With DFT-PBEsol, we obtain for La₂CoRu₂Ni (space group C2/m) a unit-cell volume (12 atoms) of 203.7 Å³. Calculations on In2Al2GaN5 (space group C2) with PET-OMat-S (machine-learned potential) yield a cell volume of 256.0 Å³, a number of formula units Z of 2 and a volume per atom of 12.80 Å³. With r2SCAN+rVV10, we obtain for CuGa₂AlO₅ (space group P3m1) a unit cell volume of 92.89 Å³ and a number of atoms in the cell of 9. Calculations on GeSiN₂ (space group I4̄2d) with DFT (LDA) yield a unit cell volume of 187.7 Å³ and a number of atoms in the cell of 16. Calculations on Ca₂AlRuO₆ (space group P4/mmm) with DFT-r2SCAN yield a conventional cell volume (10 atoms) of 108.8 Å³. Calculations on Zr₂RuRhSb₂ (space group P4̄m2) with DFT-r2SCAN yield a cell volume of 125.5 Å³ and a number of atoms in the cell of 6. With SevenNet-0 (machine-learned potential), we obtain for NaLiTaNbO₆ (space group R3) a volume of the unit cell (hexagonal axes, 30 atoms) of 374.9 Å³. Calculations on Sc₃Ag₂Ga₄ (space group C2/m) with DFT-r2SCAN yield a cell volume V of 328.0 Å³ and a number of formula units Z of 2. With DFT-r2SCAN, we obtain for chalcopyrite CuTlSe₂ a unit cell volume of 411.3 Å³ and a number of atoms in the cell of 16. With DFT-r2SCAN, we obtain for Sr3V2H2O5 (space group Immm) a volume of the conventional unit cell (24 atoms) of 294.5 Å³ and a volume per atom of 12.27 Å³. With PET-MAD-S 1.6 (machine-learned potential), we obtain for In₂GaPAs₂ (space group I4̄m2) a unit cell volume of 307.5 Å³ and a number of atoms in the cell of 12. With r2SCAN+U, we obtain for Fe₃CrSb₂(PO₄)₆ (space group R3) a unit cell volume (hexagonal axes) of 1410 Å³ and a number of formula units Z of 3. Calculations on La₂PtZn (space group P4/mmm) with PET-OMat-S (machine-learned potential) yield a cell volume V of 103.7 Å³ and a number of formula units Z of 1. With SG4, we obtain for CdSb₂ (space group I4₁22) a volume of the conventional unit cell of 362.8 Å³, a number of formula units Z of 4 and a volume per atom of 30.23 Å³. Calculations on AgZnF₃ (space group Pm3̄m) with DFT-PBE yield a volume of the conventional unit cell of 67.35 Å³ and a number of atoms in the cell of 5. Calculations on CdZnO₂ (space group R3m) with SevenNet-l3i5 (machine-learned potential) yield a cell volume (hexagonal axes) of 175.7 Å³ and a number of formula units Z of 3.